[WC] AlCr2 (P-3m1, trigonal), spins 120° spiral (remark: doubtful: it includes the strain energy of another functional's geometry): energy relative to the parallel start = 0.019 meV per Cr atom